compound; symmetry; system; theory; result
hexagonal CdS(11-20)/half-Heusler LiZnN(100) interface; -; -; r2SCAN+rVV10; "ideal work of separation (W_sep) 0.88 J m⁻²; shortest interatomic distance across the interface 2.17 Å; interface dipole (ID) 0.62 eV"
K2NdIO6; Fm-3m; -; r²SCAN; cell volume per atom 14.9 Å³/atom
CaLa2Al9; R-3m; -; r²SCAN; "absorption cross section per particle volume (C_abs/V) for a small sphere immersed in water, 400 to 700 nm 11 μm²/μm³; absorption cross section per particle volume (C_abs/V) for a small sphere immersed in water, 700 to 1350 nm 3.1 μm²/μm³"
ZrTiN; Pmmn; interstitial H atom; r²SCAN; "single-atom hydrogen binding energy in the host 0.87 eV; ΔV on adding one H atom 1.0 Å³; M_tot(host cell + one H atom) − M_tot(host cell) 0.00 μ_B"
LiNi2P3O10; P21/m; at 600 K; r2SCAN+U; "100 × F_cubic/F_harmonic at classical thermal displacements 18; four-phonon share of heat-carrying phonon scattering in per cent 18; percentage of lattice thermal conductivity from wave-like tunnelling 25"
SrY15Pt16P16; Fmm2; -; r²SCAN; "calculated density 9.08 g/cm³; energy above the lowest-energy combination of other phases 8 meV per atom; E_coh 5.84 eV atom⁻¹; N(EF) 0.38 per eV per atom"
Dy2OS2; P21/c; N on O's site; r2SCAN with HSE06 band edges; "number of unpaired electrons per defect of charge +3 0.00; number of unpaired electrons per defect of charge +2 1; number of unpaired electrons per defect of charge +1 0.00; number of unpaired electrons per defect of charge -1 0.00"
CsTl2OsCl8; P2/m; -; HSE06; calculated direct band gap 0.86 eV
Sr2MgPuO6; P21/c; -; r2SCAN shifted to the HSE06 gap+SOC; "RI at 589 nm (along b) 1.98; index of refraction at 589 nm for light polarized 12° from the c-axis 1.98; refractive index at 589 nm in a direction 23° from the a axis 1.99"
MgSb; Pbca; -; r2SCAN+rVV10; "stiffness coefficient c11 95.6 GPa; stiffness coefficient c12 27.1 GPa; stiffness coefficient c13 19.5 GPa; stiffness coefficient c22 65.3 GPa; stiffness coefficient c23 34.6 GPa; stiffness coefficient c33 88.3 GPa"
Sr4Bi2O; I4mm; -; r2SCAN+rVV10; "phonon cut-off frequency ν_max 384 cm⁻¹; maximum longitudinal phonon frequency at the Gamma point 325 cm⁻¹; phonon band center 121 cm⁻¹; Debye temp. (from avg. phonon frequency) 233 K; largest phonon DOS gap 33 cm⁻¹; zero-point vibrational energy 22.5 meV per atom"
V2MoB6; P6/mmm; -; r²SCAN; "magnitude of CQ(Mo) 2.46 MHz; highest NQR transition frequency for Mo 0.739 MHz; Vzz(B) 0.27 ×10²¹ V/m²; asymmetry parameter of the electric field gradient at B 0.62; magnitude of CQ(B) 0.270 MHz; highest NQR transition frequency for B 0.143 MHz"
SnS/MoSi2N4 heterobilayer; -; -; r2SCAN+rVV10 with HSE06 band edges; CBO (SnS − MoSi2N4) 0.715 eV
Na2Mo2O5(SeO3)2; C2/c; -; r2SCAN+SOC; "SOC-induced valence-band spin splitting 0.00 meV; linear-in-k valence-band spin-splitting parameter 0.00 eV Å; conduction-band spin splitting 0.00 meV; k-linear conduction-band spin-splitting coefficient 0.00 eV Å"
Ni9Ge2As; P4/mmm; -; r²SCAN; "unscreened plasma energy of the conduction electrons 2.44 eV; minimum Drude plasma frequency over polarization directions 2.13 eV; lowest-energy plasmon 18.67 eV; −ε′/ε″ (633 nm) 0.62; solar absorptance of an opaque sample 35 %; fraction of daylight transmitted by a 10-nm-thick film 20 %"
LaSc2Ni9; P63/mmc; -; r²SCAN; "Vzz(La) 4.40 ×10²¹ V/m²; asymmetry parameter of the electric field gradient at La 0.00; magnitude of CQ(La) 21.9 MHz; highest NQR transition frequency for La 4.69 MHz; Vzz(Sc) 0.75 ×10²¹ V/m²; asymmetry parameter of the electric field gradient at Sc 0.00"